Simulation summary

Formula & Symmetry & Method & Result \\
\hline
orthorhombic TlCoPaS$_{3}$ & #63 & r2SCAN meta-GGA & d$_{NN}$(Co–S) 2.28 Å; d$_{NN}$(Pa–S) 2.68 Å; d$_{NN}$(Tl–S) 3.26 Å \\
orthorhombic Mg2PuN3 & #62 & r2SCAN meta-GGA & d$_{NN}$(Pu–N) 2.01 Å; d$_{NN}$(Mg–N) 2.14 Å \\
tetragonal Sr$_{8}$GaRh$_{3}$O$_{16}$ & #121 & r2SCAN meta-GGA & d$_{NN}$(Rh–O) 1.93 Å; d$_{NN}$(Ga–O) 1.95 Å; d$_{NN}$(Sr–O) 2.45 Å \\
tetragonal Eu$_{3}$Ag$_{2}$ & #127 & r2SCAN meta-GGA & minimum Ag–Ag interatomic distance 2.92 Å; d$_{NN}$(Eu–Ag) 3.28 Å \\
LaRuGe & P4/nmm & r2SCAN meta-GGA & d$_{NN}$(Ru–Ge) 2.52 Å; d$_{NN}$(La–Ru) 3.07 Å \\
monoclinic Zr$_{2}$(AsO$_{4}$)$_{2}$(SO$_{4}$) & #9 & r2SCAN meta-GGA & d$_{NN}$(S–O) 1.47 Å; d$_{NN}$(As–O) 1.67 Å; d$_{NN}$(Zr–O) 2.01 Å \\
hexagonal BaSn$_{3}$O$_{4}$ & #190 & r2SCAN meta-GGA & d$_{NN}$(Sn–O) 2.07 Å; d$_{NN}$(Ba–O) 2.84 Å \\
trigonal Ba$_{3}$Ga$_{2}$TiO$_{8}$ & #164 & r2SCAN meta-GGA & d$_{NN}$(Ga–O) 1.76 Å; d$_{NN}$(Ti–O) 1.98 Å; d$_{NN}$(Ba–O) 2.43 Å \\
Sc2Hf4C3S3 & C2/c & r2SCAN meta-GGA & d$_{NN}$(Hf–C) 2.28 Å; d$_{NN}$(Sc–C) 2.33 Å; d$_{NN}$(Sc–S) 2.62 Å \\
monoclinic VNiIr & #8 & r2SCAN meta-GGA & d$_{NN}$(V–Ir) 2.50 Å; d$_{NN}$(V–Ni) 2.52 Å; d$_{NN}$(Ni–Ir) 2.55 Å \\
tetragonal La$_{3}$YCu$_{2}$O$_{8}$ & #99 & r2SCAN meta-GGA & d$_{NN}$(Cu–O) 1.98 Å; d$_{NN}$(Y–O) 2.27 Å; d$_{NN}$(La–O) 2.36 Å \\
monoclinic Ag$_{2}$Ni(BO$_{3}$)$_{2}$ & #12 & r2SCAN+U & d$_{NN}$(B–O) 1.34 Å; d$_{NN}$(Ni–O) 2.02 Å; d$_{NN}$(Ag–O) 2.36 Å \\
tetragonal Sr$_{3}$Ti$_{2}$O$_{5}$F$_{4}$ & #139 & r2SCAN meta-GGA & d$_{NN}$(Ti–O) 1.92 Å; d$_{NN}$(Ti–F) 1.96 Å; d$_{NN}$(Sr–F) 2.45 Å; d$_{NN}$(Sr–O) 2.75 Å \\
hexagonal TaMoSi & #189 & r2SCAN meta-GGA & d$_{NN}$(Mo–Si) 2.44 Å; d$_{NN}$(Ta–Si) 2.68 Å \\
rhombohedral Na$_{4}$BeP$_{2}$ & #166 & r2SCAN meta-GGA & d$_{NN}$(Be–P) 1.98 Å; d$_{NN}$(Na–P) 2.89 Å \\
tetragonal Cu$_{3}$GeS$_{4}$ & #121 & r2SCAN meta-GGA & d$_{NN}$(Ge–S) 2.26 Å; d$_{NN}$(Cu–S) 2.27 Å \\
monoclinic NbNiSe$_{2}$ & #14 & r2SCAN+rVV10 & d$_{NN}$(Ni–Se) 2.37 Å; d$_{NN}$(Nb–Se) 2.58 Å \\
tetragonal CsNaTe & #129 & r2SCAN+rVV10 & d$_{NN}$(Na–Te) 3.14 Å; d$_{NN}$(Cs–Te) 3.87 Å \\
Sc4In5Ga2 & P2/m & r2SCAN meta-GGA & minimum Ga–Ga interatomic distance 2.58 Å; d$_{NN}$(In–Ga) 2.86 Å; d$_{NN}$(Sc–Ga) 2.87 Å; minimum In–In interatomic distance 2.99 Å \\
orthorhombic BaPd$_{5}$In$_{2}$ & #71 & r2SCAN meta-GGA & d$_{NN}$(Pd–In) 2.62 Å; d$_{NN}$(Ba–Pd) 3.35 Å \\
orthorhombic MgIrPdGa & #47 & r2SCAN meta-GGA & d$_{NN}$(Ir–Ga) 2.62 Å; d$_{NN}$(Mg–Pd) 2.62 Å \\
tetragonal TiPt$_{4}$Zn$_{2}$Ga & #123 & r2SCAN meta-GGA & d$_{NN}$(Pt–Ga) 2.67 Å; d$_{NN}$(Pt–Zn) 2.67 Å; d$_{NN}$(Ti–Pt) 2.69 Å \\
AgBi(CO3)2 & C2/c & r2SCAN meta-GGA & d$_{NN}$(C–O) 1.25 Å; d$_{NN}$(Ag–O) 2.23 Å; d$_{NN}$(Bi–O) 2.37 Å \\
monoclinic AgOs$_{2}$O$_{2}$Br$_{6}$ & #8 & r2SCAN+rVV10 & d$_{NN}$(Os–O) 1.83 Å; d$_{NN}$(Os–Br) 2.48 Å; d$_{NN}$(Ag–Br) 2.72 Å \\